Computed values

| compound | space group | lab value | method | ε_∞ (r2SCAN) |
|---|---|---|---|---|
| NaInSi₂O₆ clinopyroxene | - | - | r²SCAN | 2.88 |
| ZnTe | F-43m | electronic permittivity = 7.4 | r²SCAN | 7.84 |
| ilmenite-type TiSnO₃ | - | - | r²SCAN | 5.23 |
| ZnAlBS₄ | I-4, #82 | - | r²SCAN | 5.15 |
| Cs₂SmReN₄ | P2₁/m, #11 | - | r²SCAN | 4.68 |